GaCd2AgSe4 in Cm; HSE06 with spin-orbit coupling where it matters, at 300 K; density-of-states mass of the electrons in HSE06: 0.12 mₑ